First-principles data

formula  space group  functional  remark  energy of mixing from ZrH2 and HfH2 in the I4/mmm structure [meV/atom]
tetragonal H8 Hf1 Zr3  No. 139  LAK  doubtful: it includes the strain energy of another functional's geometry  -1.997